HSE06 predicts that Hg2Zn4TeSSe4 (space group C2) (+3.6% shear strain between [100] and [010]) (remark: without LO-TO splitting) has a highest optical phonon frequency at Γ of 285 cm⁻¹.
r2SCAN gives hexagonal GaSrSi (space group P-6m2, no. 187) a ħω_p,a of 4.6 eV and a plasma energy along the c axis of 3.0 eV.
r²SCAN+rVV10 predicts that hexagonal NdGa2(10-11) on top of monoclinic ScAl3N4(010) [wurtzite (11-20)] (remark: this method failed a lab check: work of separation) has a work of separation per unit area of 1.35 J m⁻².
r²SCAN0 predicts that rhombohedral Ga2S3 (space group R-3c, no. 167) has a calculated electronic band gap of 2.53 eV. When Ga2S3 (Cc) is measured, the band gap is 2.8 eV.
r²SCAN+rVV10 gives a-SiMgOxNy (Si:Mg = 91:9, O:N = 18:82) (remark: a learned potential made the glass; this method failed its lab check; its conductivities tend to be low) an AF thermal conductivity at 300 K of 1.32 W m⁻¹ K⁻¹ and a 300 K thermal diffusivity of 0.635 mm²/s.
r2SCAN gives orthorhombic W3Mo3Ta2 (space group Pmmn, no. 59) (2:2 superlattice) a density of states within about 0.4 eV of the Fermi energy of 0.422 states/eV per atom.
r²SCAN and r²SCAN+rVV10 predicts that Na2CdSnS4 (space group I-4) has a maximum polar-mode LO frequency ωLO of 382 cm⁻¹.
r²SCAN shifted to the HSE06 gap gives Ba5Ir2O10 (space group C2221) a long-wavelength refractive index of 2.61, an ion-clamped dielectric constant of 6.81, an optical constant n at 589 nm of 2.27, an optical birefringence (λ → ∞) of 0.488, a 589 nm birefringence of 1.375 and a direct absorption edge (α = 1 μm⁻¹) of 1.33 eV.
r2SCAN predicts that hexagonal Pd2Mg3Y (space group P6/mmm, no. 191) has a Vzz(Pd) of 4.76 ×10²¹ V/m², a ηQ(Pd) of 0.00, an absolute value of the nuclear quadrupole coupling constant of palladium of 76.0 MHz and a Pd NQR frequency ν_NQR (highest line) of 22.8 MHz.
r2SCAN gives orthorhombic VInO4 (space group Pnc2, no. 30) (300 K) a cubic anharmonic force as a percentage of the harmonic force at classical thermal displacements of 14, a percent of heat-carrying phonon scattering due to four-phonon processes of 8 and a tunnelling contribution as a percentage of thermal conductivity of 6.
r2SCAN gives Li8PuS6 (space group R-3) an energy above the ground-state hull of 6 meV atom⁻¹, an energy of cohesion of 3.81 eV/atom, a mass per unit volume of 3.16 g/cc and a DFT+SOC formation energy of -1.577 eV/atom.
r2SCAN predicts that HgThF6 (space group Fm-3m) has a mean atomic volume of 23.2 Å3/atom.
r2SCAN predicts that Nb2GeC MAX phase (space group P63/mmc, no. 194) has a bulk modulus K of 206 GPa.
r2SCAN predicts that tetragonal TaSb2 (space group I4/mcm, no. 140) has a Vzz(Ta) of -18.0 ×10²¹ V/m², a ηQ(Ta) of 0.00, an absolute value of the nuclear quadrupole coupling constant of tantalum of 1384 MHz, a Ta NQR frequency ν_NQR (highest line) of 296 MHz, a Vzz(Sb) of 11.3 ×10²¹ V/m² and a ηQ(Sb) of 0.90.
r2SCAN gives La3PtGe2 (space group Pnma) a magnetization M of 0.15 μB per atom.
r²SCAN+rVV10 shifted to the HSE06 gap gives orthorhombic CuGdBaTeSe2 (space group Cmcm, no. 63) a calculated E_onset − Eg of 0.78 eV, a direct absorption edge (α = 10 μm⁻¹) of 3.07 eV, an α_dir(589 nm) of 0.35 per μm and an ideal solar cell efficiency for a 0.5 μm thick absorber with direct absorption only of 12.5 %.
HSE06 gives a Co interstitial defect (Co_i) in baddeleyite (ZrO2) an E_ZPL (hole capture, initial charge +1) of 3.07 eV, a relaxation energy for hole capture in charge state +1 of 1.28 eV, an average phonon energy for hole capture in charge state +1 of 65 meV, a lower bound on the Huang–Rhys factor S for hole capture in charge state +1 of 19.6, a classical activation energy for non-radiative capture of a hole by the defect with charge +1 of 0.63 eV and a peak emission energy Eem for hole capture at charge +1 (if radiative) of 1.79 eV.
r²SCAN+rVV10 gives C9H10O3 (space group P21) a hole mass along the b-axis of 3.1 m0, a m*h (∥ [101]) of 5.9 m0 and an effective mass of holes in a direction inclined at 8° to [10−1] of 12 m0.
r²SCAN+rVV10 gives rhombohedral KPrS2(10-14) on top of rhombohedral KYS2(10-14) a work of separation per unit area of 1.07 J m⁻², a shortest interatomic distance across the interface of 2.79 Å and an interface dipole potential of -0.174 eV.
r2SCAN predicts that C15 Co2Gd has an E_f of -0.08 eV/atom.
r2SCAN predicts that LaCuPF (space group P4/nmm) (remark: metallic, and in good metals electrons carry most of the heat) has a K/μ of 1.83, a longitudinal speed of sound of 5.52 km/s, a shear sound velocity of 3.11 km/s, a Debye velocity of 3.46 km/s, a Debye temperature (ΘD) of 404 K and a κ_min of 1.0 W m⁻¹ K⁻¹.
r2SCAN predicts that monoclinic SiP2O7 has a modulus of rigidity (G) of 78.0 GPa, a Young's modulus (Y) of 179 GPa, a Poisson ratio of 0.15, a mass per unit volume of 3.03 g/cc, a modulus of hydrostatic compression of 84.2 GPa and an A^U of 0.26. Experimentally, SiP2O7 (AIII, monoclinic, P21/c) has a density of 3.046 g/cm³ (single crystal, X-ray density, X-ray diffraction).
HSE06 with spin–orbit coupling predicts that holes in tetragonal LaVO4 (space group I41/amd) has a Seebeck coefficient at 300 K and a carrier concentration of 1e+18 cm⁻³ of 747 μV/K, a Seebeck coefficient at 300 K and a carrier concentration of 1e+19 cm⁻³ of 549 μV/K, a Seebeck coefficient at 300 K and a carrier concentration of 1e+20 cm⁻³ of 352 μV/K and a Seebeck coefficient at 300 K and a carrier concentration of 1e+21 cm⁻³ of 162 μV/K.
r²SCAN with spin–orbit coupling gives orthorhombic Ni3Ta2S8 (space group Pbam, no. 55) (remark: The undoped crystal's own electrons and holes change the coefficient by 10 μV/K or more up to 10¹⁹ per cm³ at 600 K and up to 10²⁰ at 900 K, and the second set's often at heavier doping and lower temperature too. Those values, of which some even have their sign reversed, hang on the gap, and on giving electrons and holes the same relaxation time. r2SCAN usually makes a gap too narrow) a thermopower S (undoped, a direction, 600 K) of -223 μV/K, a thermopower S (undoped, a direction, 900 K) of -248 μV/K, a Seebeck coefficient Sb of the undoped material at 900 K of -187 μV/K, a Seebeck coefficient Sc of the undoped material at 600 K of -548 μV/K and a Seebeck coefficient Sc of the undoped material at 900 K of -374 μV/K.